Zn2FeMnY4C2 in I4/mmm, tetragonal by PBEsol+SOC => net magnetic moment 0.45 μB per formula unit